Calculated properties

[SCAN] monoclinic rhodium vanadium oxide RhVO4 (#13): unit cell volume = 117.8 Å³, number of formula units Z = 2
[AM05] CsCl-type AgZn: unit cell volume = 30.33 Å³, number of formula units Z = 1
[PET-MAD-S 1.6 (machine-learned potential)] orthorhombic sodium lithium sulfide Na5LiS6 (#38): unit cell volume (Z = 2) = 514.2 Å³, volume per atom = 21.43 Å³
[r2SCAN] tetragonal scandium copper hydride Sc2CuH (#119): unit cell volume (8 atoms) = 120.3 Å³
[PBEsol] orthorhombic AlB2P3 (#44): unit cell volume = 169.6 Å³, number of formula units Z = 2
[rigid-ion Morse (force field)] Mg3ZnO4 (P4/mmm): unit cell volume = 75.28 Å³, number of atoms in the cell = 8, volume per atom = 9.410 Å³
[r2SCAN] tetragonal Cr-Mn compound CrMn3 (#115): unit cell volume (8 atoms) = 117.6 Å³
[PBEsol] CdPb2Se2Te (Imm2): unit cell volume (12 atoms) = 337.6 Å³
[CHGNet 0.3.0 (machine-learned potential)] tetragonal Mn-Sn compound MnSn2 (#140): unit cell volume = 237.9 Å³, number of formula units Z = 4
[PET-OMat-S (machine-learned potential)] HfTaMn2 (P4/mmm): unit cell volume (4 atoms) = 60.03 Å³
[r2SCAN+U] monoclinic nickel iridium oxide NiIr2O5 (#8): unit cell volume = 337.3 Å³, number of atoms in the cell = 32, volume per atom = 10.54 Å³
[r2SCAN+D4] AlTa52Se27 (I4): unit cell volume = 3923 Å³, number of atoms in the cell = 160